First-principles data

1. sodium ditellurite (C2/c), sodium interstitial (Na_i): r2SCAN with HSE06 band edges (remark: further charges may be stable) emission width at 300 K (hole capture at charge 0) 0.76 eV
2. intermetallic FePd6Ag3 (P21/m): DFT (r2SCAN) states at the Fermi level per eV per atom of its element (Fe 3d) 0.64, states at the Fermi level per eV per atom of its element (Pd 4d) 0.48, states at the Fermi level per eV per atom of its element (Ag 4d) 0.073